First-principles data

Calculations on Cd$_4$PbSn$_3$S$_8$ (Pmm2, No. 25) with HSE06 (remark: doubtful: it includes the strain energy of another functional's geometry) yield an alloy formation enthalpy from the Pmm2 parent compounds Pb$_5$Sn$_3$S$_8$ and Cd$_5$Sn$_3$S$_8$ of -4.684 meV/atom.